First-principles data

1. AlNS₂Cl₄ [Pnma]: r2SCAN+rVV10 shifted to the HSE06 gap long-wavelength index of refraction 2.04, clamped-ion dielectric permittivity ε(∞) 4.15, refractive index at a wavelength of 589 nm 2.25, double refraction at long wavelengths 0.866, optical birefringence at 589 nm 1.236, direct optical absorption onset E_onset at 1 μm⁻¹ 3.11 eV
2. AgTa₄S₈ [P6₃/mmc]: r2SCAN imaginary part of the interband dielectric function at 0.5 eV 22, imaginary part of the interband dielectric function at 0.75 eV 9.7, imaginary part of the interband dielectric function at 1 eV 6.5, imaginary part of the interband dielectric function at 1.25 eV 2.5, imaginary part of the interband dielectric function at 1.5 eV 1.7, imaginary part of the interband dielectric function at 2 eV 2.0
3. Ba₂GdCl₇ [P2₁/c], evaluated at temperature T = 300 K: r2SCAN+rVV10 median mean free path Λ of thermal energy carriers 12 nm, v_median of heat-carrying phonons 1.8 km/s, median τph (heat carriers) 5.3 ps
4. Cs₆OCl₄ [R3̄c], conduction-band electrons: r2SCAN + spin-orbit coupling S at carrier concentration 1e+18 cm⁻³ and T = 600 K -474 μV/K, S at carrier concentration 1e+19 cm⁻³ and T = 600 K -279 μV/K, S at carrier concentration 1e+20 cm⁻³ and T = 600 K -111 μV/K
5. ScZr₃Co₈ [R3m]: PBEsol ΔHf -0.37 eV per atom
6. C₂H₈Cl₂N₄NiS₂ [Cc]: r2SCAN+rVV10 shifted to the HSE06 gap long-wavelength index of refraction 1.78, clamped-ion dielectric permittivity ε(∞) 3.15, refractive index at a wavelength of 589 nm 1.81, double refraction at long wavelengths 0.173, optical birefringence at 589 nm 0.193, Abbe number 25
7. MgSnN₂ [Pna2₁], carbon atom occupying a nitrogen lattice site, 4a position with (x, y, z) = (0.08, 0.62, 0.38): r2SCAN with HSE06 band edges emission linewidth at 300 K for hole capture by the -1 charge state 0.41 eV
8. Cu₂ZnF₈ [P2₁/c]: HSE06 computed band-gap energy 3.10 eV
9. Ti₃MoRu₃Co [P4mm], +3% biaxial (100) strain at constant perpendicular cell length: r2SCAN computed band-gap energy 0.00 eV
10. Rb₃NiH₆ [Fm3̄m]: HSE06 D(E) averaged from about 0.2 eV below to about 0.2 eV above EF 0.195 states/eV per atom
11. Co₂In₉ [P2₁/c]: r2SCAN density of states at the Fermi level 0.36 per eV per atom
12. CdZnTiO4 [Cmcm]: HSE06 computed direct band gap 4.40 eV, computed energy gap including spin-orbit interaction 4.16 eV
13. BaCa2MgSe4 [Cmcm]: r2SCAN + spin-orbit coupling spin-splitting energy ΔE (VB) 0.00 meV, valence-band spin-splitting strength αv 0.00 eV Å, conduction-band spin splitting 0.00 meV, CB spin-splitting coefficient α 0.00 eV Å
14. Al₃H₄F₅ [C2/c]: HSE06 cell volume per atom 10.5 Å³ per atom
15. CuAl [P6̄m2]: r2SCAN Al quadrupolar coupling magnitude 4.09 MHz, highest zero-field quadrupole resonance frequency of the Al nuclei 1.23 MHz
16. CsZnInAs₂ [Pnma], carriers: electrons: HSE06 HSE06 electron effective mass along the lightest direction 0.07 mₑ, maximum eigenvalue of the electron effective mass tensor at the HSE06 level 0.08 mₑ, assured conduction-band density of states effective mass at the HSE06 level 0.07 mₑ, Nv*K* (electrons, HSE06) 0.9, assured Nv*K* for electrons (HSE06) 0.9, min[E_CB2(k) − E_CB1(k)] for k near the CBM (HSE06) 0.41 eV
17. a-Ga–O (40 at.% Ga and 60 at.% O), chlorine atom occupying an oxygen site, arithmetic mean over sites, Fermi level at EV, with respect to molecular Cl₂ and molecular O₂: r2SCAN (remark: the same calculation in HSE06 failed its lab check; a learned potential made the glass) formation energy E^f[X^q] at q = +1 0.37 eV, formation energy E^f[X^q] at q = -1 6.24 eV
18. Ti3RhSi3 [Cmcm]: r2SCAN plasma energy ħω_p 2.46 eV, rms band velocity at the Fermi level 2.75 ×10⁵ m/s, resistivity–mean free path product (ρλ) 23.8 ×10⁻¹⁶ Ω m², minimum plasma energy ħω_p 2.02 eV, largest intraband plasma frequency 3.11 eV, resistivity × MFP along the best axis 15.5 ×10⁻¹⁶ Ω m²
19. Ba₃Sc₂Cu₂O₅Te₂ [I4/mmm]: BEEF-vdW hole effective mass mh* harmonically averaged over directions 0.650 mₑ
20. Cs₃SbSe₃ [P2₁3]: r2SCAN+rVV10 average atomic basin volume of cesium from Bader analysis 40.4 Å3, average atomic basin volume of antimony from Bader analysis 36.8 Å3, average atomic basin volume of selenium from Bader analysis 44.4 Å3
21. ZnCdGa₄O₈ [C2/m], shear strain of +1.2% between the [001] and [010] directions: GW (G₀W₀@PBEsol) computed minimum direct band gap 2.565 eV
22. TaVO4 [I41md]: DFT (HSE06) energy gap Eg of the HSE06 starting point for one-shot GW 2.83 eV
23. Sr₃Te₂S [P3̄m1], evaluated at temperature T = 600 K: r2SCAN+rVV10 3rd-order/2nd-order force ratio in percent for thermal displacements with classical statistics 28, 4ph percentage of the scattering rate of heat-carrying modes 15, percentage of lattice thermal conductivity from wave-like tunnelling 8
24. Hf₅Ta₃N₁₂ [R3̄]: r2SCAN density 10.82 g cm⁻³, cohesive energy of the solid 7.24 eV per atom, D(EF) 0.31 per eV per atom
25. Y2AgS [Cmcm]: r2SCAN bulk modulus K 82 GPa
26. Al₂GeTe [I4̄2d], temperature: 300, mass of: Al, mass: 69.7: Boltzmann equation in r2SCAN+rVV10, with Al's mass set to 69.7 directionally averaged κL at 300 K from the r2SCAN phonon BTE with one element's mass altered 13.83 W m-1 K-1, lattice thermal conductivity along the most conductive direction at 300 K (BTE, r2SCAN, atomic mass of one element changed) 14.04 W m-1 K-1, κ_lat along the lowest-conductivity axis (T = 300 K, BTE, r²SCAN, mass of one atomic species changed) 13.43 W m-1 K-1, κL,max/κL,min at 300 K (r²SCAN, BTE, mass of one element modified) 1.05, isotopically pure average lattice thermal conductivity at 300 K (r2SCAN, BTE, one element's mass changed) 14.20 W m-1 K-1, mean relative phonon linewidth at 300 K (BTE, r2SCAN, one element's mass changed) 0.79 %
27. shandite Rh₃Sn₂S₂, (0001) facet, outermost layer half a plane of Sn, subsurface S: r2SCAN vacuum work function 4.76 eV
28. CsRbMn₂Br₆ [C2/c]: r2SCAN+U+rVV10 Curie-Weiss temperature θCW -46 K
29. CrB3 [R-3m], on the lattice of ReB3: r2SCAN (remark: without LO-TO splitting) highest phonon wavenumber at q = 0 (without LO–TO splitting) 923 cm-1
30. RbZr₂(PO₄)₃ [R3̄c], tantalum atom occupying a zirconium lattice site: r2SCAN with HSE06 band edges trap level Et − Ev (1+/0) 4.76 eV, trap depth Ec − Et (1+/0) 1.56 eV, trap level Et − Ev (0/1−) 5.78 eV, trap depth Ec − Et (0/1−) 0.55 eV
31. Sr₃V₂O₈ [R3̄m], conduction-band electrons: r2SCAN + spin-orbit coupling S at carrier concentration 1e+18 cm⁻³ and T = 600 K -768 μV/K, S at carrier concentration 1e+19 cm⁻³ and T = 600 K -570 μV/K, S at carrier concentration 1e+20 cm⁻³ and T = 600 K -372 μV/K, S at carrier concentration 1e+21 cm⁻³ and T = 600 K -177 μV/K
32. BaMgGa₂Al [I4̄m2]: PBEsol bulk modulus K 50 GPa